Calculated properties

Sr₂YTaO₆ (I4/m), (110) surface plane, O-terminated, with YTaO₂ beneath and, on the other side, O-terminated, with 2 Sr beneath by r2SCAN → averaged surface energy E_surf 1.13 J/m^2, height of occupied surface states above the valence-band maximum (VBM) 0.60 eV, unoccupied surface-state position below the conduction band edge 0.39 eV, average tensile surface stress (τ_11 + τ_22)/2 1.0 N/m
Fe₇Co (R3̄m), (112̄6) surface plane by r2SCAN → work function 4.0 eV
O3-NaRhO2 (R-3m), Na vacancy, in the growth that favours it most by r2SCAN with HSE06 band edges (remark: further charges may be stable) → E_form at the VBM (q = -1) 1.52 eV
Sr₃ZnSb₂O₉ (P3̄m1), hole transport by r2SCAN + SOC → thermoelectric power (TEP) at 600 K with doping of 1e+18 per cubic centimetre 822 μV K⁻¹, thermoelectric power (TEP) at 600 K with doping of 1e+19 per cubic centimetre 624 μV K⁻¹, thermoelectric power (TEP) at 600 K with doping of 1e+20 per cubic centimetre 426 μV K⁻¹, thermoelectric power (TEP) at 600 K with doping of 1e+21 per cubic centimetre 229 μV K⁻¹
BaSi7P10 (P1) by HSE06 → calculated smallest direct band-gap energy E_g,dir 1.49 eV
La₆Si₂Bi (Immm) by r2SCAN → d_NN(Si–Si) 2.42 Å, shortest La–Si distance 3.08 Å, shortest La–Bi distance 3.41 Å
NiCrO₄ (Cmcm) by HSE06 → maximum absolute local magnetic moment on Ni (atomic-sphere integration) 1.69 Bohr magnetons; vs lab value: ordered moment 1.28 μB (orthorhombic, for Ni, 4.2 K)
Mg₃BN₃ (P4/mmm) by WC (remark: doubtful: the gap is so narrow that the bands may be inverted) → m_e* 0.25 m₀
GeSbF₅ (P1) by r2SCAN and r2SCAN+rVV10 (remark: signs depend on the cell's orientation) → linear EO (Pockels) coefficient r11 2.10 pm/V, linear EO (Pockels) coefficient r61 -1.82 pm/V, linear EO (Pockels) coefficient r22 -1.48 pm/V, linear EO (Pockels) coefficient r32 1.43 pm/V, linear EO (Pockels) coefficient r53 -1.17 pm/V, linear EO (Pockels) coefficient r21 1.11 pm/V
ZnC (P63/mmc) by r2SCAN+rVV10 → unscreened Drude plasma frequency ħω_p 6.06 eV, lowest of the three principal unscreened plasma energies 1.16 eV, lowest plasmon energy 2.19 eV, interband transition threshold 0.38 eV, spectral width of the transmission window above the plasmon 0.00 eV, plasmonic FOM (−Re ε/Im ε) at 633 nm 0.26
As₂Te₂S (R3̄m) by r2SCAN+rVV10 and r2SCAN → centre of the most intense infrared absorption band 67 cm^-1, integrated IR intensity (strongest peak) 6177 km/mol, total integrated IR intensity 7643 km/mol, max. polar LO freq. 256 cm^-1
LaBr2Cl (Cmcm) by GW (G0W0@HSE06) → calculated E_g 5.8 eV